Computed values

monoclinic Ti3Ni2Ga4 (space group C2/m, #12); r2SCAN; energy above hull: 18 meV/atom; cohesive energy: 4.39 eV/atom; states at Fermi level: 0.49 per eV per atom; unenhanced Sommerfeld coefficient: 10.35 mJ/(mol K²); density: 6.96 g/cm³
tetragonal NbVRh2 (space group P4/mmm, #123); r2SCAN; energy above hull: 23 meV/atom; cohesive energy: 5.94 eV/atom; states at Fermi level: 0.76 per eV per atom; unenhanced Sommerfeld coefficient: 7.12 mJ/(mol K²); density: 9.86 g/cm³
hexagonal W4Cr3 (space group P6/mmm, #191); r2SCAN; energy above hull: 214 meV/atom; cohesive energy: 5.83 eV/atom; states at Fermi level: 1.08 per eV per atom; unenhanced Sommerfeld coefficient: 17.78 mJ/(mol K²); density: 15.01 g/cm³; formation energy with spin-orbit coupling: 0.210 eV/atom
orthorhombic WMn2B4 (space group Immm, #71); r2SCAN; energy above hull: 37 meV/atom; cohesive energy: 5.99 eV/atom; states at Fermi level: 0.30 per eV per atom; unenhanced Sommerfeld coefficient: 4.90 mJ/(mol K²); density: 9.37 g/cm³; formation energy with spin-orbit coupling: -0.378 eV/atom
Y8RhAg2 (space group C2/m); r2SCAN; energy above hull: 43 meV/atom; cohesive energy: 4.28 eV/atom; states at Fermi level: 0.68 per eV per atom; unenhanced Sommerfeld coefficient: 17.7 mJ/(mol K²); density: 5.71 g/cm³
WCoIr2 (space group Amm2); r2SCAN; energy above hull: 36 meV/atom; cohesive energy: 6.97 eV/atom; states at Fermi level: 0.50 per eV per atom; unenhanced Sommerfeld coefficient: 4.68 mJ/(mol K²); density: 18.98 g/cm³; formation energy with spin-orbit coupling: -0.237 eV/atom
YPdZn (space group Pnma); r2SCAN; energy above hull: 0.0 meV/atom; cohesive energy: 4.00 eV/atom; states at Fermi level: 0.47 per eV per atom; unenhanced Sommerfeld coefficient: 3.30 mJ/(mol K²); density: 7.44 g/cm³
monoclinic MgMn2AsO4 (space group C2/c, #15); r2SCAN+U; energy above hull: 378 meV/atom; states at Fermi level: 0.017 per eV per atom; unenhanced Sommerfeld coefficient: 0.32 mJ/(mol K²); density: 4.89 g/cm³
orthorhombic Ca2YPd3 (space group Cmmm, #65); r2SCAN; energy above hull: 0.0 meV/atom; cohesive energy: 4.19 eV/atom; states at Fermi level: 0.43 per eV per atom; unenhanced Sommerfeld coefficient: 6.12 mJ/(mol K²); density: 6.26 g/cm³
orthorhombic YAl4 (space group Imma, #74); r2SCAN; energy above hull: 17 meV/atom; cohesive energy: 4.06 eV/atom; states at Fermi level: 0.26 per eV per atom; unenhanced Sommerfeld coefficient: 3.10 mJ/(mol K²); density: 3.47 g/cm³
monoclinic BaMg3Ag (space group P2_1/m, #11); r2SCAN; energy above hull: 59 meV/atom; cohesive energy: 2.11 eV/atom; states at Fermi level: 0.48 per eV per atom; unenhanced Sommerfeld coefficient: 5.70 mJ/(mol K²); density: 3.81 g/cm³
rock-salt PrO; r2SCAN; energy above hull: 56 meV/atom; states at Fermi level: 0.39 per eV per atom; unenhanced Sommerfeld coefficient: 1.86 mJ/(mol K²); density: 7.91 g/cm³
Sr3CuSn3 (space group C2/m); r2SCAN; energy above hull: 43 meV/atom; cohesive energy: 3.36 eV/atom; states at Fermi level: 0.29 per eV per atom; unenhanced Sommerfeld coefficient: 4.83 mJ/(mol K²); density: 5.32 g/cm³; formation energy with spin-orbit coupling: -0.641 eV/atom
monoclinic NaEu2AlP3 (space group C2/m, #12); r2SCAN; energy above hull: 0.0 meV/atom; cohesive energy: 3.84 eV/atom; states at Fermi level: 0.34 per eV per atom; unenhanced Sommerfeld coefficient: 5.60 mJ/(mol K²); density: 4.67 g/cm³
tetragonal Ba2SrZn2 (space group P4/mbm, #127); r2SCAN; energy above hull: 68 meV/atom; cohesive energy: 1.86 eV/atom; states at Fermi level: 0.69 per eV per atom; unenhanced Sommerfeld coefficient: 8.10 mJ/(mol K²); density: 4.22 g/cm³
LaMg2Sn2 (space group I4/mmm); r2SCAN; energy above hull: 35 meV/atom; cohesive energy: 3.32 eV/atom; states at Fermi level: 0.47 per eV per atom; unenhanced Sommerfeld coefficient: 5.55 mJ/(mol K²); density: 5.27 g/cm³; formation energy with spin-orbit coupling: -0.545 eV/atom
Pt3Cu2Zn4 (space group C2/m); r2SCAN; energy above hull: 61 meV/atom; cohesive energy: 3.81 eV/atom; states at Fermi level: 0.29 per eV per atom; unenhanced Sommerfeld coefficient: 6.12 mJ/(mol K²); density: 13.11 g/cm³; formation energy with spin-orbit coupling: -0.381 eV/atom
Sc3Zr3RhTe2 (space group P-62m); r2SCAN; energy above hull: 68 meV/atom; cohesive energy: 5.12 eV/atom; states at Fermi level: 0.83 per eV per atom; unenhanced Sommerfeld coefficient: 17.55 mJ/(mol K²); density: 6.60 g/cm³; formation energy with spin-orbit coupling: -0.762 eV/atom
monoclinic Zr2Rh2Ga3 (space group C2/m, #12); r2SCAN; energy above hull: 50 meV/atom; cohesive energy: 5.19 eV/atom; states at Fermi level: 0.47 per eV per atom; unenhanced Sommerfeld coefficient: 7.77 mJ/(mol K²); density: 8.46 g/cm³
Y2Au3Zn4Al (space group P-4m2); r2SCAN; energy above hull: 42 meV/atom; cohesive energy: 3.36 eV/atom; states at Fermi level: 0.45 per eV per atom; unenhanced Sommerfeld coefficient: 10.6 mJ/(mol K²); density: 9.31 g/cm³; formation energy with spin-orbit coupling: -0.587 eV/atom
tetragonal HfNi2Ga5 (space group I4/mmm, #139); r2SCAN; energy above hull: 46 meV/atom; cohesive energy: 4.14 eV/atom; states at Fermi level: 0.30 per eV per atom; unenhanced Sommerfeld coefficient: 5.68 mJ/(mol K²); density: 9.34 g/cm³; formation energy with spin-orbit coupling: -0.407 eV/atom
orthorhombic La3AuSi3 (space group Imm2, #44); r2SCAN; energy above hull: 28 meV/atom; cohesive energy: 5.01 eV/atom; states at Fermi level: 0.47 per eV per atom; unenhanced Sommerfeld coefficient: 7.77 mJ/(mol K²); density: 6.62 g/cm³; formation energy with spin-orbit coupling: -0.851 eV/atom
BaSr2Mg2Ga2 (space group R-3m); r2SCAN; energy above hull: 68 meV/atom; cohesive energy: 2.37 eV/atom; states at Fermi level: 0.48 per eV per atom; unenhanced Sommerfeld coefficient: 7.91 mJ/(mol K²); density: 3.56 g/cm³
tetragonal LaNiRhSnSb (space group P4/nmm, #129); r2SCAN; energy above hull: 67 meV/atom; cohesive energy: 4.72 eV/atom; states at Fermi level: 0.72 per eV per atom; unenhanced Sommerfeld coefficient: 8.50 mJ/(mol K²); density: 8.57 g/cm³; formation energy with spin-orbit coupling: -0.748 eV/atom
orthorhombic Sr3Pt2P3 (space group Cmcm, #63); r2SCAN; energy above hull: 72 meV/atom; cohesive energy: 4.55 eV/atom; states at Fermi level: 0.28 per eV per atom; unenhanced Sommerfeld coefficient: 5.36 mJ/(mol K²); density: 6.82 g/cm³; formation energy with spin-orbit coupling: -1.171 eV/atom
monoclinic Co2PdTe3 (space group P2_1/m, #11); r2SCAN+rVV10; energy above hull: 133 meV/atom; cohesive energy: 3.75 eV/atom; states at Fermi level: 0.52 per eV per atom; unenhanced Sommerfeld coefficient: 7.32 mJ/(mol K²); density: 7.48 g/cm³; formation energy with spin-orbit coupling: -0.086 eV/atom
MnIr5 (space group P2/m); r2SCAN; energy above hull: 18 meV/atom; cohesive energy: 6.64 eV/atom; states at Fermi level: 0.77 per eV per atom; unenhanced Sommerfeld coefficient: 10.92 mJ/(mol K²); density: 20 g/cm³; formation energy with spin-orbit coupling: -0.167 eV/atom
monoclinic Pd4Cu2Ag3 (space group C2/m, #12); r2SCAN; energy above hull: 54 meV/atom; cohesive energy: 3.69 eV/atom; states at Fermi level: 0.44 per eV per atom; unenhanced Sommerfeld coefficient: 9.27 mJ/(mol K²); density: 10.81 g/cm³
orthorhombic NdAuAl (space group Pnma, #62); r2SCAN (remark: 4f levels left out); energy above hull: 0.0 meV/atom; states at Fermi level: 0.69 per eV per atom; unenhanced Sommerfeld coefficient: 4.89 mJ/(mol K²); density: 9.18 g/cm³; formation energy with spin-orbit coupling: -0.823 eV/atom
monoclinic MgPdZn6 (space group C2/m, #12); r2SCAN; energy above hull: 108 meV/atom; cohesive energy: 1.99 eV/atom; states at Fermi level: 0.24 per eV per atom; unenhanced Sommerfeld coefficient: 4.56 mJ/(mol K²); density: 7.12 g/cm³
monoclinic Pd4Pt3 (space group C2/m, #12); r2SCAN; energy above hull: 78 meV/atom; cohesive energy: 4.74 eV/atom; states at Fermi level: 1.32 per eV per atom; unenhanced Sommerfeld coefficient: 21.70 mJ/(mol K²); density: 15.57 g/cm³; formation energy with spin-orbit coupling: 0.037 eV/atom
orthorhombic VMn2NiP2 (space group Pmc2_1, #26); r2SCAN; energy above hull: 16 meV/atom; cohesive energy: 4.44 eV/atom; states at Fermi level: 0.14 per eV per atom; unenhanced Sommerfeld coefficient: 1.98 mJ/(mol K²); density: 6.37 g/cm³